Task: estimate the r2SCAN+D3(BJ)-ATM result for trigonal CdCl6CsSb [P312] (remark: without LO-TO splitting).
Answer: ω_max(Γ) 251 cm^-1

Task: estimate the r2SCAN meta-GGA result for orthorhombic ordered Mg1.5Zn1.5Ag [Pmmm].
Answer: ρ × λ (worst axis) 12.2 ×10⁻¹⁶ Ω m²

Task: estimate the r2SCAN+rVV10 result for monoclinic CsGeLuSe3 [P2_1/m].
Answer: effective mass of electrons 0.43 m0

Q: What does r2SCAN meta-GGA give for hexagonal AuMgY [P-62m]?
A: The DOS(EF) (with SOC) is 0.67 per eV per atom.